First-principles data

NiCo₄Te₁₀ in C2/m, monoclinic, (001) slab
functional: r²SCAN
r2SCAN-calculated fluorine adsorption energy ΔE_F: 0.41 eV

Na₂S₃ in C2/c, monoclinic
functional: r2SCAN+rVV10
mean atomic volume: 22.0 A^3/atom

ScPSe in Pnma, orthorhombic
functional: r²SCAN
intensity reflection coefficient at 450 nm: 46 %
intensity reflection coefficient at 550 nm: 44 %
intensity reflection coefficient at 633 nm: 43 %
intensity reflection coefficient at 650 nm: 43 %

Pd₁₂In₃Ge in P4/mmm, tetragonal
functional: r²SCAN
mean atomic volume: 15.7 A^3/atom

Pt₈Te in I4/mmm, tetragonal
functional: r²SCAN
single-crystal elastic constant C11: 299 GPa
single-crystal elastic constant C12: 190 GPa
single-crystal elastic constant C13: 218 GPa
single-crystal elastic constant C33: 275 GPa
single-crystal elastic constant C44: 65.1 GPa
single-crystal elastic constant C66: 32.6 GPa

Ca₃Pt₅Al₆ in Pmmn, orthorhombic
functional: r²SCAN
total DOS at the Fermi energy calculated with SOC: 0.41 per eV per atom
spin-orbit-corrected cohesive energy E_coh: 4.85 eV atom⁻¹

Rb₂Nb₃Cl₉ in C2/m, monoclinic, at 300 K
functional: r2SCAN+rVV10
frequency at which the normalised accumulated lattice thermal conductivity reaches 50%: 20 cm^-1
frequency at which the normalised accumulated lattice thermal conductivity reaches 90%: 71 cm^-1

amorphous Ge34S36Te30
functional: r2SCAN+rVV10
remark: a learned potential made the glass
density: 4.155 g cm⁻³
tensile modulus: 21.033 GPa
average number of nearest neighbors per atom: 2.713
average distance between bonded atoms: 2.435 angstrom
E_form: -0.128 eV atom⁻¹

ScAgAu₄ in C2/m, monoclinic
functional: r²SCAN
resistivity × MFP, worst axis: 15.5 ×10⁻¹⁶ Ω m²

NiRhIO₆ in P3̄1c, trigonal
functional: r²SCAN
Néel temperature TN: 35 K
mean-field ordering temperature: 44 K
θCW: -51 K
energy width of the spin-wave spectrum: 12 meV
max. magnon speed: 8.2 km/s
velocity of the slowest spin waves: 5.6 km/s

HfTa₂VC₃ in R3m, rhombohedral
functional: SevenNet-0 (machine-learned potential)
minimum optical phonon frequency ω_min at the Γ point (imaginary modes negative): 73.34 cm^-1

TaMn2Fe5 in I4/mmm
functional: r²SCAN
formation enthalpy: 0.07 eV atom⁻¹

Ba₂IrPdGa₆ in R3̄m, rhombohedral
functional: r²SCAN
remark: metallic, and in good metals electrons carry most of the heat
K/G: 2.07
longitudinal wave velocity: 4.16 km/s
shear wave velocity: 2.25 km/s
average sound speed v_avg: 2.51 km/s
Debye temperature θD: 266 K
minimum phonon thermal conductivity: 0.61 W/m·K

Sc₄Pd₂Zn in R3̄m, rhombohedral
functional: r²SCAN
formation enthalpy: -0.58 eV atom⁻¹

CuHPO₃·2H₂O in P2₁2₁2₁, orthorhombic
functional: HSE
max abs(m) in Cu atomic spheres: 0.79 μB

CaP₂O₆ in C2/c, monoclinic, (110) slab
functional: band alignment in G0W0 (on r2SCAN's bands)
ionisation energy of the most stable surface (G₀W₀): 9.39 eV
surface one-shot GW electron affinity at the most stable facet: -0.08 eV